| crystal | space group | method | result |
|---|---|---|---|
| Ta8Nb8InSe6S | P4mm | r²SCAN+rVV10 | unit-cell volume 442.6 Å³; number of formula units Z 1 |
| Ti3Mo2Al | P4/mmm | HSE06 | unit-cell volume 95.68 Å³; number of formula units Z 1 |
| TaMo3S6Te2 | Cm | r²SCAN+D3(BJ) | unit-cell volume 482.7 Å³; number of formula units Z 2; volume per atom 20.11 Å³ |
| Ba24Hf5MoO36 | P-3 | r2SCAN | unit-cell volume (Z = 1) 1201 Å³; volume per atom 18.20 Å³ |
| AlB2-type ZrB2 | P6/mmm | r2SCAN | unit-cell volume 30.85 Å³; number of atoms in the cell 3 |
| CrSi2 | I4/mmm | r2SCAN | unit-cell volume (Z = 2) 69.66 Å³ |
| CsCrTe2 | R-3m | r2SCAN | unit-cell volume (hexagonal axes) 395.4 Å³; number of atoms in the cell 12; volume per atom 32.95 Å³ |
| Mg2RuH6 | Fm-3m | BLYP | unit-cell volume 302.5 Å³; number of formula units Z 4 |
| Nd3Pd5Sn5 | C2/m | r2SCAN | unit-cell volume 1136 Å³; number of atoms in the cell 52 |
| kesterite-type Cu2MgSnS4 | - | r2SCAN | unit-cell volume (Z = 2) 329.6 Å³ |
| PtRu8 | I4/mmm | HSE06 | unit-cell volume (18 atoms) 241.9 Å³; volume per atom 13.44 Å³ |
| Ta2MoSi2 | P4/mbm | r²SCAN+SOC | unit-cell volume 151.7 Å³; number of formula units Z 2; volume per atom 15.17 Å³ |
| rock-salt BaO | Fm-3m | LDA | unit-cell volume (Z = 4) 162.6 Å³; volume per atom 20.33 Å³ |
| RbLaEuF6 | P3 | r2SCAN | unit-cell volume (18 atoms) 283.9 Å³ |
| YSc3Zn2 | Pmc21 | r2SCAN | unit-cell volume 263.3 Å³; number of atoms in the cell 12 |
| Ta3N5 | Cmcm | r²SCANh | unit-cell volume 407.0 Å³; number of formula units Z 4 |
| MnThTe3 | Cmcm | r²SCAN+rVV10 | unit-cell volume 590.0 Å³; number of atoms in the cell 20; volume per atom 29.50 Å³ |
| TiVO4 | Pmc21 | r²SCAN+U | unit-cell volume (Z = 2) 191.2 Å³; volume per atom 15.93 Å³ |
| Zr4PtCu | P2/m | PBEsol | unit-cell volume (Z = 1) 114.9 Å³ |
| SbNO2Cl6 | Cmmm | r²SCAN+D3(BJ) | unit-cell volume 473.0 Å³; number of atoms in the cell 20 |
| ZrCd2 | I4/mmm | PBEsol | unit-cell volume (Z = 2) 122.5 Å³; volume per atom 20.42 Å³ |
| Li6BiSb | R-3m | r2SCAN | unit-cell volume (hexagonal axes, 24 atoms) 435.6 Å³ |
| PdSnIn2 | Cmmm | r²SCAN-L | unit-cell volume 205.0 Å³; number of formula units Z 2 |
| chalcopyrite CdGeP2 | I-42d | HISS | unit-cell volume 353.5 Å³; number of atoms in the cell 16 |